DFT results

Task: estimate the r2SCAN meta-GGA result for Y10Sn3Te3 (P-62m).
Answer: elastic shear modulus 38.8 GPa, Young's modulus of elasticity 97.0 GPa, Poisson's ratio (μ) 0.25, D_calc 6.05 g/cc, bulk modulus (K) 63.9 GPa and elastic anisotropy index Aᵁ 0.11